Calculations on BaTaNbO6 (No. 8) with HSE06 (remark: doubtful: it includes the strain energy of another functional's geometry) yield a ΔH_mix relative to BaTa2O6 (C2/m) and BaNb2O6 (C2/m) of -0.163 meV/atom.